Calculated properties

formula  space group  system  theory  remark  result
RuIr2TaSi2  I4mm  -  PBEsol  -  bulk modulus 291 GPa
I41md NbP(001) on I4/mmm BaO2(001)  -  -  r2SCAN+rVV10  -  shortest distance across 1.77 Å
La9In2Al  P4/mmm  -  r2SCAN  -  electrons per atom (filled shells, La 5d) 2.3; band centre from the Fermi level (filled shells, La 5d) -1.05 eV; electrons per atom (filled shells, La 4f) 0.1; band centre from the Fermi level (filled shells, La 4f) -0.75 eV; electrons per atom (filled shells, In 5s) 1.2; band centre from the Fermi level (filled shells, In 5s) -5.18 eV
Al5AgTe8  P-42m  -  HSE06 + spin-orbit coupling  -  undoped conductivity over relaxation time (900 K) 0.00060 ×10¹⁸ per Ω m s
NiTeO4  P21/c  -  r2SCAN  -  volume 11 Å³ per atom
Pt4ZrLa2Ge3  P-4m2  -  r2SCAN  -  density 11.2 g/cm³
InAgTeSe  Cc  Sr_Ag  HSE06  -  transition level above valence band (+1/0) 0.91 eV; transition level below conduction band (+1/0) 0.01 eV
I4/mmm In (110)/Pmc21 AlGaN2 (100) [wurtzite (11-20)] interface  -  -  r2SCAN+rVV10  -  shortest distance across 2.22 Å; interface dipole -0.254 eV
PbNiScLi  F-43m  -  WC  -  lowest optical phonon at the zone centre (negative if imaginary) 156.8 cm⁻¹
ordered Sn0.25Si0.75S2  P-4  -  WC  -  calculated band gap 2.4 eV
ZnIrLaGe2  I-4m2  -  r2SCAN  -  unscreened plasma energy of free electrons 3.22 eV; least unscreened plasma energy over polarisations 3.05 eV; lowest plasmon 15.23 eV; sunlight absorbed by an opaque piece 47 %; daylight through a 10 nm film 24 %; width of hyperbolic range 0.00 eV
CuP10  P-1  electrons  r2SCAN + spin-orbit coupling  The undoped crystal's own electrons and holes change the coefficient by 10 μV/K or more up to 10¹⁸ per cm³ at 900 K, and the second set's often at heavier doping and lower temperature too. Those values hang on the gap, and on giving electrons and holes the same relaxation time. r2SCAN usually makes a gap too narrow. HSE06 gives these bands a gap of 1.67 eV  highest power factor over relaxation time (300 K) 11 ×10¹⁰ W/(m K² s); highest power factor over relaxation time (600 K) 19 ×10¹⁰ W/(m K² s); highest power factor over relaxation time (900 K) 23 ×10¹⁰ W/(m K² s)
TaSbO4  Cc  -  Meep, on r2SCAN with the gap of HSE06  -  efficiency of a flat lens's zone at 365 nm 86 %
ZnPt2ScCa  I-4m2  -  r2SCAN  -  states at the Fermi level per eV per atom of its element (Ca 3d) 0.24; states at the Fermi level per eV per atom of its element (Sc 3d) 0.67; states at the Fermi level per eV per atom of its element (Pt 5d) 0.11; states at the Fermi level per eV per atom of its element (Zn 3d) 0.009
ilmenite-type SnMgO3  -  electrons  HSE06 + spin-orbit coupling  -  Seebeck coefficient at 300 K (doping 1e+18 per cm³) -348 μV/K; Seebeck coefficient at 300 K (doping 1e+19 per cm³) -163 μV/K; Seebeck coefficient at 300 K (doping 1e+20 per cm³) -46 μV/K
AlFeO3  Pna21  -  HSE06  -  electronic permittivity 4.26; refractive index 2.06; birefringence 0.064; reflectance below the gap 0.121; electronic polarisability 6.15 Å³ per formula unit
Sn7Ti3O20  Cmmm  -  r2SCAN  -  mean on site force constant (Ti) 290 N/m; mean on site force constant (Sn) 412 N/m; mean on site force constant (O) 227 N/m
ordered Ti3Ga0.5Al0.5  P-6m2  -  r2SCAN  -  log moment slope with log volume 11.1; hydrostatic bulk modulus 116 GPa
ordered Hf0.5Zr0.5O2  Pc  Al_Hf–La_Hf pair, alloy with ordered site occupancy  PBE0  the host may rearrange around Al_Hf–La_Hf(+1); the host may rearrange around La_Hf(+1)  binding energy (positive if they attract) (Al_Hf(0) + La_Hf(+1) → Al_Hf–La_Hf(+1)) 1.45 eV
hexagonal GaS  -  P_S  DD-RSH-CAM  further charges may be stable  transition level above valence band (0/-1) 0.85 eV; transition level below conduction band (0/-1) 1.84 eV
PuLa2Rb3S6  C2/m  -  r2SCAN+rVV10  -  formation energy -2.1 eV per atom
HfCu4Au  F-43m  -  PBEsol  -  lowest optical phonon at the zone centre (negative if imaginary) 102.6 cm⁻¹; electron-phonon coupling constant λ 0.481; electrons' mean free path at 300 K 4.254 nm
ZrMnCa2O6  P21/c  -  r2SCAN+U  -  elastic constant (C44) 106 GPa; elastic constant (C55) 89.7 GPa; elastic constant (C66) 117 GPa; elastic constant (C15) 0.2 GPa; elastic constant (C25) 3.7 GPa; elastic constant (C35) -3.0 GPa
Al3CuPtRu  Cmmm  -  r2SCAN  -  density of states within about 0.4 eV of the Fermi level 0.291 states/eV per atom